DFT results

Crystal	Symmetry	System	Method	Remark	Result
Zr3ScC2Te2	P3m1, No. 156	-	r2SCAN meta-GGA	-	volume-normalized absorption cross section of a small nanosphere in water (400–700 nm) 16 μm²/μm³; volume-normalized absorption cross section of a small nanosphere in water (700–1350 nm) 6.9 μm²/μm³
ordered Si0.5Sn0.25Ge0.25	C2/m, No. 12	-	BLYP	doubtful: a label or description may not fit the structure that was computed	ΔE_f 0.7 eV per atom
SnNi4Sc	F-43m, No. 216	-	PBEsol + SOC	-	T_c (μ* = 0.10) 0.47 K; T_c (μ* = 0.16) 0.00 K
orthorhombic Si2N2O	Cmc21, No. 36	interstitial S (S_i) diffusion, -2 charge state	HSE06 hybrid DFT	-	migration barrier along [0 0 1] 0.95 eV
MoCr5AlGa	Pmm2	1 + 1 superlattice	TM	doubtful: the cell isn't fully relaxed	density of states within about 0.4 eV of the Fermi energy 0.665 states/eV per atom
CuNi3Y2P4	P-4m2, No. 115	-	r2SCAN meta-GGA	-	mean Bader atomic volume of yttrium 14.1 Å³; mean Bader atomic volume of nickel 12.0 Å³; mean Bader atomic volume of copper 12.0 Å³; mean Bader atomic volume of phosphorus 17.1 Å³
film of FeNi3(110) on cubic ZrO2(110)	-	-	r2SCAN+rVV10	-	shortest film–substrate distance 1.92 angstrom; interface dipole 1.12 eV
Rb3PO4	Pmmn, No. 59	-	r2SCAN meta-GGA	-	net spin moment 0.0 μ_B/atom
Cu2BeSnSe4	I-4	Sb on Sn's site, in the growth that favours it most	r2SCAN with HSE06 band edges	-	defect formation energy of the +1 charge state for E_F at the valence band edge 0.24 eV; defect formation energy of the 0 charge state for E_F at the valence band edge 0.89 eV; defect formation energy of the -1 charge state for E_F at the valence band edge 1.99 eV
Ga2Rh2YLa	P-3m1, No. 164	-	r2SCAN meta-GGA	-	450 nm reflectance 51 %; 550 nm reflectance 54 %; 633 nm reflectance 56 %; 650 nm reflectance 56 %
YCuO2	P4/mmm	-	r2SCAN meta-GGA	-	ΔE_f -2.2 eV per atom
Nb3Br8	R-3m	-	r2SCAN+rVV10 shifted to the HSE06 gap	-	theoretical blueshift of the absorption onset from the bandgap 0.10 eV; direct-transition absorption onset at α = 10 × 10⁴ cm⁻¹ 1.27 eV; direct absorption coefficient at 589 nm 11 per μm; ideal solar cell efficiency for a 0.5 μm thick absorber with direct absorption only 25.6 %
CuGd2CsTeS3	Cmcm, No. 63	-	r2SCAN+rVV10	-	energy above the hull (EAH) 0.0 meV/atom; crystal binding energy relative to isolated atoms 4.94 eV per atom; volumetric mass density 5.72 g/cm^3; ΔH_f (incl. SOC) -1.787 eV per atom
Rb2AsBr5	I4mm, No. 107	-	r2SCAN+rVV10	-	V/N 35 Å3/atom
TiHfCSb	P-3m1, No. 164	-	r2SCAN meta-GGA	-	N(E_F) including spin-orbit coupling 0.59 per eV per atom
SnSr6GeNF	F-43m, No. 216	-	PBEsol+D3(BJ)	-	ΔE_f -1.4 eV per atom